Computed values

## tetragonal SrNa₂GeS₄ in I4̄2m, No. 121
r2SCAN results
unit cell volume: 384.0 Å³
number of formula units Z: 2

## TbAuAs2 in Cmce
r2SCAN results
unit cell volume (Z = 8): 656.6 Å³

## CaIrGeH in P4/nmm
r2SCAN results
unit cell volume (Z = 2): 128.9 Å³

## monoclinic InAl₃N₄ in Cm, No. 8
PBEsol results
unit cell volume: 186.1 Å³
number of formula units Z: 2

## delafossite CuInO2 in R-3m
r2SCAN results
unit cell volume (hexagonal axes, 12 atoms): 165.2 Å³

## trigonal GaAl₃Sb₄ in P3m1, No. 156
PBE results
unit cell volume: 240.1 Å³
number of atoms in the cell: 8

## rhombohedral GaCd₂Zr₄N₂ in R3m, No. 160
r2SCAN results
unit cell volume (hexagonal axes): 1873 Å³
number of atoms in the cell: 108

## orthorhombic MnMg₂PN₄ in Fmm2, No. 42
HISS results
unit cell volume: 350.9 Å³
number of formula units Z: 4

## BaAuBi in P63/mmc
r2SCAN results
unit cell volume: 198.3 Å³
number of formula units Z: 2

## K2CuP in Cmcm
r²SCAN+rVV10 results
unit cell volume: 406.9 Å³
number of atoms in the cell: 16

## monoclinic ScCs₃O₃ in P2₁/c, No. 14
r²SCAN+rVV10 results
unit cell volume (Z = 4): 678.2 Å³

## AgBiSnS3 in P3m1
r²SCAN+rVV10 results
unit cell volume (Z = 1): 137.3 Å³

## B2AsSb in R3m
BEEF-vdW results
unit cell volume (hexagonal axes): 391.7 Å³
number of atoms in the cell: 24

## TiFe2In in Fm-3m
PET-OMat-S (machine-learned potential) results
unit cell volume (Z = 4): 226.6 Å³

## Ca4Zr3O10 in I4/mmm
MACE-MPA-0 (machine-learned potential) results
unit cell volume (34 atoms): 495.9 Å³
volume per atom: 14.59 Å³

## Cd4HgS3Te2 in Cm
Stillinger-Weber (force field) results
unit cell volume: 563.0 Å³
number of formula units Z: 2
volume per atom: 28.15 Å³

## tetragonal Zr₃Ge₂ in P4/mbm, No. 127
r2SCAN results
unit cell volume (Z = 2): 194.9 Å³

## monoclinic PdTl₂Na₂O₆ in C2/m, No. 12
r2SCAN results
unit cell volume: 306.2 Å³
number of atoms in the cell: 22
volume per atom: 13.92 Å³

## rhombohedral SnPb₄STe₄ in R3̄m, No. 166
PBEsol results
unit cell volume (hexagonal axes): 937.7 Å³
number of atoms in the cell: 30

## monoclinic CuLi₂TeS₃I in Cm, No. 8
PET-MAD-S 1.6 (machine-learned potential) results
unit cell volume (16 atoms): 379.7 Å³

## tetragonal Sn₅SSe₃Te in I4mm, No. 107
PBEsol results
unit cell volume: 539.3 Å³
number of atoms in the cell: 20
volume per atom: 26.96 Å³

## Li2CaH4 in Pnma
r2SCAN results
unit cell volume (28 atoms): 289.0 Å³

## wurtzite ZnTe in P63mc
r2SCAN results
unit cell volume (4 atoms): 114.4 Å³

## wurtzite CdTe
LDA results
unit cell volume: 132.6 Å³
number of atoms in the cell: 4